Computed values

Compound & Symmetry & Method & Remark & Result \\
\hline
CsAg3Se2 & P-3m1 & PBE & - & cell volume (Z = 1) 216.5 Å³ \\
monoclinic InTaO$_4$ & - & HSE06+D3 & - & cell volume (Z = 2) 142.0 Å³ \\
HfCSi$_2$O$_8$ & P3, no. 143 & MACE-MPA-0 (machine-learned potential) & - & cell volume (12 atoms) 183.6 Å³ \\
RhPdH$_2$ & R$\bar{3}$m, no. 166 & r2SCAN & - & cell volume (hexagonal axes, 12 atoms) 101.3 Å³; volume per atom 8.440 Å³ \\
Sr$_4$CaTe$_5$ & I4/mmm, no. 139 & r2SCAN+rVV10 & - & cell volume 721.4 Å³; number of formula units Z 2 \\
RbSb(PO$_4$)$_2$ & P$\bar{3}$, no. 147 & r2SCAN & - & cell volume (Z = 1) 177.5 Å³ \\
CoHF$_3$·H$_2$O & P1, no. 1 & r2SCAN & - & cell volume 68.88 Å³; number of formula units Z 1 \\
WMoRuRh & Pmmm & r2SCAN & - & cell volume 58.40 Å³; number of atoms in the cell 4 \\
Cs$_2$TiClBr$_5$ & I4mm, no. 107 & HSE06 & - & cell volume (Z = 2) 646.7 Å³ \\
BaPbCl & R$\bar{3}$m, no. 166 & r2SCAN+D3(BJ) & - & cell volume (hexagonal axes, 18 atoms) 626.9 Å³; volume per atom 34.83 Å³ \\
PbNi$_3$S$_4$ & Pmmm, no. 47 & PET-OMat-S (machine-learned potential) & - & cell volume (Z = 1) 153.4 Å³ \\
Ba$_2$PbYbO$_6$ & P$\bar{1}$, no. 2 & r2SCAN & - & cell volume 155.7 Å³; number of formula units Z 1 \\
Zn$_2$SiSe$_4$ & I$\bar{4}$, no. 82 & r2SCAN & - & cell volume 326.1 Å³; number of formula units Z 2 \\
Sc$_6$BiSb$_2$Se$_3$ & C2/m, no. 12 & r2SCAN & - & cell volume (24 atoms) 554.2 Å³ \\
Al$_3$Te$_2$Se$_2$ & C2/m, no. 12 & r2SCAN+rVV10 & - & cell volume 326.4 Å³; number of atoms in the cell 14 \\
C16 Zr$_2$Ni & - & PBE & - & cell volume 221.4 Å³; number of atoms in the cell 12 \\
Na$_2$Pb$_3$Br$_8$ & C2/m, no. 12 & r2SCAN+rVV10 & - & cell volume 873.3 Å³; number of atoms in the cell 26; volume per atom 33.59 Å³ \\
D023-ZrGa$_3$ & - & PET-OMAD-S (machine-learned potential) & - & cell volume (16 atoms) 267.6 Å³ \\
Ga2SbS4 & I4/m & r2SCAN & - & cell volume 334.5 Å³; number of atoms in the cell 14 \\
InGa3Se4 & P3m1 & PET-MAD-S 1.6+D3(BJ) (machine-learned potential) & - & cell volume 407.8 Å³; number of formula units Z 2; volume per atom 25.49 Å³ \\
Y$_3$LiAl$_2$ & P4/mmm, no. 123 & PBEsol & - & cell volume (6 atoms) 140.5 Å³; volume per atom 23.42 Å³ \\
USnS & P4/nmm & HSE06 & doubtful: the cells may be in different spin or electronic states, so their differences needn't come from the stated change & cell volume (Z = 2) 147.1 Å³ \\
Mn$_3$Fe$_5$ & P4/mmm, no. 123 & r2SCAN & - & cell volume 99.92 Å³; number of formula units Z 1; volume per atom 12.49 Å³ \\
RuReSiO8 & #20 & r2SCAN+rVV10 & - & cell volume (Z = 4) 697.4 Å³ \\
Al5P2As3 & I-4m2 & r2SCAN+D4 & - & cell volume 433.4 Å³; number of formula units Z 2 \\
MgZrIrNi & F-43m & rSCAN & - & cell volume 252.0 Å³; number of formula units Z 4 \\
Pu7Mg5B6 & P31m & PBE & - & cell volume 319.0 Å³; number of formula units Z 1 \\
ScTiCo & P4/nmm, no. 129 & r2SCAN & - & cell volume (6 atoms) 102.1 Å³ \\
HfTa$_2$V$_4$N$_7$ & C2/m, no. 12 & r2SCAN & - & cell volume (28 atoms) 277.3 Å³; volume per atom 9.904 Å³ \\
ZnIn2Se4 & P-42m & PET-OMat-S (machine-learned potential) & - & cell volume 198.6 Å³; number of atoms in the cell 7 \\
beta-PtAl & - & EAM (force field) & - & cell volume (2 atoms) 30.84 Å³; volume per atom 15.42 Å³ \\
NaYSn2O6 & P4/mmm & r2SCAN+rVV10 & - & cell volume 127.3 Å³; number of formula units Z 1 \\